Simulation summary

optB88-vdW predicts that Y2CS (R-3m) has a cell volume (hexagonal axes, Z = 3) of 226.8 Å³.
r2SCAN+rVV10 predicts that Pt3Se2 (P-3m1) has a unit cell volume of 100.1 Å³, a number of formula units Z of 1 and a volume per atom of 20.01 Å³.
DFT (r2SCAN) predicts that InAu2ZnGa (P3m1) has a unit cell volume (5 atoms) of 100.3 Å³.
DFT (r2SCAN) gives Pb3CdSeSTe2 (P1) a conventional cell volume (Z = 3) of 711.8 Å³.
PET-OMat-S (machine-learned potential) gives Si4C3Sn (Cm) a unit cell volume (Z = 2) of 224.2 Å³.
DFT (PBEsol) predicts that Ca4H6BrCl (C2/m) has a volume of the unit cell (24 atoms) of 336.0 Å³.
SevenNet-l3i5 (machine-learned potential) predicts that Sn4N5 (C2/m) has a cell volume (Z = 2) of 249.6 Å³.
DFT (r2SCAN) gives LiMgAuSn (F-43m) a unit cell volume of 297.3 Å³ and a number of formula units Z of 4.
hybrid DFT (HSE06) gives Zr3Mn3Ir3SiGe2 (Imm2) a volume of the unit cell (Z = 2) of 350.6 Å³.
DFT (PBEsol) gives AgAl5S8 (F-43m) a unit cell volume of 1021 Å³, a number of formula units Z of 4 and a volume per atom of 18.24 Å³.
r2SCAN+U gives C2/c FeSiO3 clinopyroxene a unit cell volume (Z = 8) of 430.8 Å³ and a volume per atom of 10.77 Å³.
DFT-LDA gives InGaPAs (Pmm2) a volume of the unit cell of 93.74 Å³, a number of formula units Z of 1 and a volume per atom of 23.44 Å³.
MS-PBEl predicts that HfIr3 (Pm-3m) has a volume of the conventional unit cell of 60.07 Å³ and a number of formula units Z of 1.
hybrid DFT (HSE06) predicts that Li2PdGa (F-43m) has a unit cell volume (16 atoms) of 222.8 Å³ and a volume per atom of 13.92 Å³.
DFT (r2SCAN) gives MnCo (Cmmm) a unit-cell volume (Z = 26) of 636.5 Å³ and a volume per atom of 12.24 Å³.
DFT (r2SCAN) gives ZnGaAsS (R3m) a unit cell volume (hexagonal axes, Z = 3) of 255.1 Å³ and a volume per atom of 21.26 Å³.